TlNbOBr<sub>4</sub> (C2) was studied in r²SCAN+rVV10, where its unit cell volume (14 atoms) equals 378.4 Å³.

LaTeI (P2<sub>1</sub>/c) was studied in r²SCAN+rVV10, where its cell volume (Z = 4) equals 469.0 Å³.

Within r²SCAN+rVV10, YLF (YLF) is found to have a unit cell volume of 282.0 Å³ and a number of formula units Z of 4.

LaMo<sub>2</sub>Ga<sub>2</sub>C (P4/mmm) was studied in vdW-DF3-opt2, where its unit cell volume equals 102.6 Å³ and its number of atoms in the cell equals 6.

Cs2CrNp2Se6 (C2/m) was studied in r²SCAN+rVV10, where its unit-cell volume (Z = 2) equals 721.4 Å³.

CsNaCrCl<sub>6</sub> (P312) was studied in DFT (PBEsol), where its unit cell volume (Z = 1) equals 287.1 Å³.

Within r2SCAN meta-GGA, AlBN<sub>2</sub> (R3m) is found to have a unit cell volume (hexagonal axes) of 98.44 Å³ and a number of atoms in the cell of 12.

Within r²SCAN+U, CuCrF<sub>6</sub> (R-3) is found to have a unit cell volume (hexagonal axes) of 265.4 Å³ and a number of atoms in the cell of 24.

Within HSE06 hybrid DFT, Ti<sub>2</sub>InC MAX phase is found to have a unit cell volume (8 atoms) of 118.7 Å³.

Ta<sub>2</sub>Be<sub>2</sub>B<sub>2</sub>H (P-6m2) was studied in r2SCAN meta-GGA, where its volume of the unit cell (Z = 1) equals 61.39 Å³ and its volume per atom equals 8.770 Å³.

Within r²SCAN+rVV10, RhGa<sub>3</sub>P<sub>2</sub> (C2/m) is found to have a cell volume of 1739 Å³ and a number of formula units Z of 16.

Within PET-OMat-S (machine-learned potential), Cu4VO4 (I-4) is found to have a conventional cell volume (18 atoms) of 209.9 Å³.

Sr2Bi2O7 (C2/m) was studied in SevenNet-0 (machine-learned potential), where its unit cell volume equals 446.7 Å³ and its number of formula units Z equals 2.

AgCr<sub>2</sub>As<sub>2</sub>S<sub>4</sub> (R-3m) was studied in r2SCAN meta-GGA, where its volume of the unit cell (hexagonal axes, 27 atoms) equals 528.4 Å³.

Within SevenNet-l3i5 (machine-learned potential), Pd<sub>5</sub>PbSi (R3m) is found to have a cell volume (hexagonal axes) of 357.6 Å³ and a number of formula units Z of 3.

Within PET-OMat-S (machine-learned potential), HgCdTe2 (Fdd2) is found to have a conventional cell volume of 1174 Å³ and a number of atoms in the cell of 32.